Computed values

Formula	Symmetry	Method	Remark	Mean altermagnetic splitting in HSE06 [eV]
tetragonal Cu3O4Si	I-42m	a test of r2SCAN+U's magnetic order (no splitting calculated)	not an altermagnet	0.000
tetragonal O20Tc3Ti6V	I41md	a test of r2SCAN+U's magnetic order (no splitting calculated)	not an altermagnet	0.000